## LiNaK2S2 in P-4m2
r²SCAN results
unit cell volume: 142.9 Å³
number of formula units Z: 1
volume per atom: 23.82 Å³

## ThCaRbCsSe4 in P2/m
r²SCAN results
unit cell volume: 270.3 Å³
number of atoms in the cell: 8
volume per atom: 33.79 Å³

## zinc blende gallium antimonide in F-43m
GGA-PBE results
unit cell volume: 240.0 Å³
number of atoms in the cell: 8
volume per atom: 30.00 Å³

## Ni2SeS in P-6m2
GGA-PBE results
unit cell volume: 57.84 Å³
number of formula units Z: 1

## In5As3Se3 in Cm
HSE06 results
unit cell volume (22 atoms): 651.4 Å³

## Mg5Pt6Sb in Immm
r²SCAN results
unit cell volume: 383.3 Å³
number of atoms in the cell: 24

## Mn2PbO6 in P-31m
GGA-PBEsol results
remark: not the ground state
unit cell volume: 97.26 Å³
number of formula units Z: 1
volume per atom: 10.81 Å³

## AlTa in P213
HSE06 results
unit cell volume (Z = 4): 137.2 Å³

## MoV2Ti in Fm-3m
r²SCAN results
unit cell volume: 234.5 Å³
number of atoms in the cell: 16

## MgCd2HgSe4 in P3m1
r²SCAN results
unit cell volume: 227.2 Å³
number of formula units Z: 1

## InZnPtMg in F-43m
rSCAN results
unit cell volume (Z = 4): 273.9 Å³

## TiTaN in P3m1
r²SCAN results
unit cell volume (Z = 1): 38.34 Å³